Simulation summary

InAl₂BP₄ (R3m) by DFT-PBEsol → cell volume V (hexagonal axes, 24 atoms) 464.9 Å³
LiSbCrO₄ (P4₃22) by PBE+U → cell volume V 331.2 Å³, number of formula units Z 4
SnFCl (P4/nmm) by PBEsol+U → cell volume V (Z = 2) 113.0 Å³, volume per atom 18.84 Å³
Zn2Ga2O5 (R3m) by DFT-r2SCAN → cell volume V (hexagonal axes, 27 atoms) 295.1 Å³, volume per atom 10.93 Å³
Sr₂AgAuBi₂ (P-4m2) by r2SCAN+D3(BJ) → cell volume V 179.1 Å³, number of formula units Z 1
CaCdBe₂F₈ (I-4) by DFT-r2SCAN → cell volume V 256.6 Å³, number of atoms in the cell 24
HfSi₃O₈ (P3m1) by SevenNet-l3i5+D3(BJ) (machine-learned potential) → cell volume V 238.8 Å³, number of atoms in the cell 12
Ni4GeSi3 (R3) by DFT-PBE → cell volume V (hexagonal axes) 287.6 Å³, number of formula units Z 3
MgTiIrIn (F-43m) by DFT (LDA) → cell volume V (Z = 4) 253.7 Å³
hcp Sn by DFT-PBEsol → cell volume V (2 atoms) 52.12 Å³, volume per atom 26.06 Å³
HfTi₃Al₂ (P-3m1) by MACE-MPA-0 (machine-learned potential) → cell volume V (6 atoms) 104.0 Å³
KBaAgHfS₄ (P-42c) by MACE-MPA-0 (machine-learned potential) → cell volume V (Z = 2) 460.7 Å³, volume per atom 28.79 Å³
FeTi₂Si₂ (C2/m) by DFT-r2SCAN → cell volume V (Z = 4) 276.7 Å³
Co3Al2 (P4/mmm) by DFT-PBEsol → cell volume V (10 atoms) 111.3 Å³, volume per atom 11.13 Å³
Ir5Ni3 (Cmmm) by DFT-PBEsol → cell volume V (Z = 2) 205.6 Å³
Sr₄SbCl₅ (Immm) by r2SCAN+rVV10 → cell volume V 641.0 Å³, number of atoms in the cell 20, volume per atom 32.05 Å³